DFT results

With r²SCAN with HSE06 band edges, we obtain for a S-on-Si antisite defect (S_Si) in HP2-SiS₂ (4e Wyckoff site, (x, y, z) = (0.2, 0.13, 0.66)) a no. of unpaired electrons for defect charge +2 of 0.00, a no. of unpaired electrons for defect charge +1 of 1, a no. of unpaired electrons for defect charge 0 of 0.00, a no. of unpaired electrons for defect charge -1 of 1 and a no. of unpaired electrons for defect charge -2 of 0.00.
With r²SCAN with HSE06 band edges, we obtain for the Al vacancy (V_Al) in monoclinic Al2 Ca1 O6 Si1 (Cc, monoclinic) (4a (0.01, 0.41, 0.52)) a no. of unpaired electrons for defect charge -2 of 1 and a no. of unpaired electrons for defect charge -3 of 0.00.
With r²SCAN with HSE06 band edges, we obtain for the Zr vacancy (V_Zr) in rhombohedral B2 K2 O6 Zr1 (R3̄m, rhombohedral) a no. of unpaired electrons for defect charge -2 of 0.00, a no. of unpaired electrons for defect charge -3 of 1 and a no. of unpaired electrons for defect charge -4 of 0.00.
With r²SCAN+rVV10 with HSE06 band edges, we obtain for the H interstitial (Hᵢ) in orthorhombic Al1 Au1 Te2 (Ibam, orthorhombic) a no. of unpaired electrons for defect charge +1 of 0.00 and a no. of unpaired electrons for defect charge 0 of 1.
With r²SCAN+rVV10 with HSE06 band edges, we obtain for Cr substituting for Ge (Cr_Ge) in α-GeTe a no. of unpaired electrons for defect charge +1 of 3, a no. of unpaired electrons for defect charge 0 of 4 and a no. of unpaired electrons for defect charge -1 of 5.
Calculations on Fe substituting for Sr (Fe_Sr) in rhombohedral ordered Ba₀.₅Sr₀.₅O (R3̄m, rhombohedral) with r²SCAN with HSE06 band edges yield a no. of unpaired electrons for defect charge +2 of 4, a no. of unpaired electrons for defect charge +1 of 5 and a no. of unpaired electrons for defect charge 0 of 4.
With r²SCAN with HSE06 band edges, we obtain for O substituting for P (O_P) in triclinic P3 Ru1 (P1̄, triclinic) (on the 2i (0.18, 0.05, 0.94) site) (remark: further charges may be stable) a no. of unpaired electrons for defect charge +1 of 0.00 and a no. of unpaired electrons for defect charge 0 of 1.
With r²SCAN with HSE06 band edges, we obtain for interstitial Hf in Y4Hf3O12 (P-1) (remark: further charges may be stable) a no. of unpaired electrons for defect charge +4 of 0.00, a no. of unpaired electrons for defect charge +2 of 0.00 and a no. of unpaired electrons for defect charge +1 of 1.
Calculations on the Ca vacancy (V_Ca) in rhombohedral Ca4 Ni1 O6 (R3̄c, rhombohedral) (6a (0, 0, 0.25)) with r²SCAN with HSE06 band edges (remark: further charges may be stable) yield a no. of unpaired electrons for defect charge +2 of 0.00, a no. of unpaired electrons for defect charge 0 of 0.00, a no. of unpaired electrons for defect charge -1 of 1 and a no. of unpaired electrons for defect charge -2 of 0.00.
With r²SCAN with HSE06 band edges, we obtain for Y substituting for Hf (Y_Hf) in monoclinic HfO₂ a no. of unpaired electrons for defect charge +1 of 0.00, a no. of unpaired electrons for defect charge 0 of 1 and a no. of unpaired electrons for defect charge -1 of 0.00.
With r²SCAN with HSE06 band edges, we obtain for the F vacancy (V_F) in monoclinic Au1 F4 Li1 (C2/c, monoclinic) (Wyckoff position 8f (0.13, 0.34, 0.18)) a no. of unpaired electrons for defect charge +1 of 0.00, a no. of unpaired electrons for defect charge 0 of 1 and a no. of unpaired electrons for defect charge -1 of 0.00.
With r²SCAN with HSE06 band edges, we obtain for a vanadium-on-Sc antisite defect in monoclinic O8 Sc1 Se2 V1 (P2₁/c, monoclinic) a no. of unpaired electrons for defect charge +2 of 0.00, a no. of unpaired electrons for defect charge +1 of 1, a no. of unpaired electrons for defect charge 0 of 2 and a no. of unpaired electrons for defect charge -1 of 3.
Calculations on a Cu-on-Al antisite defect (Cu_Al) in monoclinic Al2 Cu2 S3 Te1 (C2, monoclinic) with r²SCAN with HSE06 band edges yield a no. of unpaired electrons for defect charge 0 of 2, a no. of unpaired electrons for defect charge -1 of 1 and a no. of unpaired electrons for defect charge -2 of 0.00.
Calculations on Fe substituting for In (Fe_In) in monoclinic Ag1 In1 Se1 Te1 (Cc, monoclinic) with r²SCAN+rVV10 with HSE06 band edges yield a no. of unpaired electrons for defect charge 0 of 5 and a no. of unpaired electrons for defect charge -1 of 4.
With r²SCAN with HSE06 band edges, we obtain for Li substituting for Be (Li_Be) in beta-BeO (remark: further charges may be stable) a no. of unpaired electrons for defect charge 0 of 1 and a no. of unpaired electrons for defect charge -1 of 0.00.
With r²SCAN with HSE06 band edges, we obtain for the Sn vacancy (V_Sn) in monoclinic Ag1 As1 O5 Sn1 (C2/c, monoclinic) a no. of unpaired electrons for defect charge -1 of 1 and a no. of unpaired electrons for defect charge -2 of 0.00.
Calculations on Mo substituting for As (Mo_As) in tilasite (CaMg(AsO₄)F) with r²SCAN with HSE06 band edges yield a no. of unpaired electrons for defect charge +1 of 0.00 and a no. of unpaired electrons for defect charge 0 of 1.
With r²SCAN+rVV10 with HSE06 band edges, we obtain for In on Cd's site in MgCdTe2 (Pmn21) a no. of unpaired electrons for defect charge +1 of 0.00, a no. of unpaired electrons for defect charge 0 of 1 and a no. of unpaired electrons for defect charge -1 of 0.00.
Calculations on N substituting for Se (N_Se) in monoclinic Ba3 P2 Se8 (P2₁/c, monoclinic) (4e Wyckoff site, (x, y, z) = (0.12, 0.55, 0.15)) with r²SCAN+rVV10 with HSE06 band edges (remark: further charges may be stable) yield a no. of unpaired electrons for defect charge 0 of 1 and a no. of unpaired electrons for defect charge -1 of 0.00.
With r²SCAN with HSE06 band edges, we obtain for the H interstitial (Hᵢ) in trigonal Mg4 O9 Sb2 (P3̄c1, trigonal) (remark: further charges may be stable) a no. of unpaired electrons for defect charge +1 of 0.00 and a no. of unpaired electrons for defect charge 0 of 1.
Calculations on the Ba vacancy (V_Ba) in rhombohedral Ba2 Nd1 O6 Sb1 (R3̄, rhombohedral) with r²SCAN with HSE06 band edges yield a no. of unpaired electrons for defect charge +1 of 1, a no. of unpaired electrons for defect charge 0 of 0.00, a no. of unpaired electrons for defect charge -1 of 1 and a no. of unpaired electrons for defect charge -2 of 0.00.
Calculations on Nb on Hf's site in Hf2(CN2)N2 (P-3m1) with r²SCAN with HSE06 band edges yield a no. of unpaired electrons for defect charge +1 of 0.00, a no. of unpaired electrons for defect charge 0 of 1, a no. of unpaired electrons for defect charge -1 of 2 and a no. of unpaired electrons for defect charge -3 of 0.00.
With r²SCAN with HSE06 band edges, we obtain for Mg substituting for La (Mg_La) in tetragonal La4 O7 Se3 Si2 (I4₁/amd, tetragonal) (Wyck. 16h, x/a = 0, y/b = 0.01, z/c = 0.33) a no. of unpaired electrons for defect charge +1 of 0.00, a no. of unpaired electrons for defect charge 0 of 1 and a no. of unpaired electrons for defect charge -1 of 0.00.
With r²SCAN+rVV10 with HSE06 band edges, we obtain for Ta on Hf's site in 1T-HfS2 (P-3m1) a no. of unpaired electrons for defect charge +1 of 0.00 and a no. of unpaired electrons for defect charge 0 of 1.
With r²SCAN with HSE06 band edges, we obtain for interstitial H in Ba2Ti4O9F2 (C2/m) (remark: further charges may be stable) a no. of unpaired electrons for defect charge +1 of 0.00 and a no. of unpaired electrons for defect charge 0 of 1.
Calculations on Al on Sn's site in AlSnSbO6 (P-31c) with r²SCAN with HSE06 band edges (remark: further charges may be stable) yield a no. of unpaired electrons for defect charge 0 of 1 and a no. of unpaired electrons for defect charge -1 of 0.00.
Calculations on Cr on In's site in In2Se3 (Imm2) with r²SCAN+rVV10 with HSE06 band edges yield a no. of unpaired electrons for defect charge +1 of 2, a no. of unpaired electrons for defect charge 0 of 3 and a no. of unpaired electrons for defect charge -1 of 4.
With r²SCAN with HSE06 band edges, we obtain for Mn on Zn's site in Cu2ZnSiTe3S (Cm) a no. of unpaired electrons for defect charge 0 of 5.
With r²SCAN with HSE06 band edges, we obtain for vanadium substituting for Zr in orthorhombic Na1 O4 Rh1 Zr1 (Imma, orthorhombic) a no. of unpaired electrons for defect charge +1 of 0.00, a no. of unpaired electrons for defect charge 0 of 1 and a no. of unpaired electrons for defect charge -1 of 2.
Calculations on In substituting for Cd (In_Cd) in orthorhombic Cd1 S1 Te4 Zn4 (Imm2, orthorhombic) with r²SCAN+rVV10 with HSE06 band edges yield a no. of unpaired electrons for defect charge +1 of 0.00, a no. of unpaired electrons for defect charge 0 of 1 and a no. of unpaired electrons for defect charge -1 of 0.00.
Calculations on N on Se's site in Cs3B6H12Se4Br (P63mc) (site 6c at 0.23 0.77 0.6) with r²SCAN with HSE06 band edges yield a no. of unpaired electrons for defect charge +1 of 0.00, a no. of unpaired electrons for defect charge 0 of 1 and a no. of unpaired electrons for defect charge -1 of 0.00.
With r²SCAN+rVV10 with HSE06 band edges, we obtain for Sb vacancy in InSbSe (Pm) (site 1a at 0.2 0 0.39) a no. of unpaired electrons for defect charge 0 of 1 and a no. of unpaired electrons for defect charge -1 of 0.00.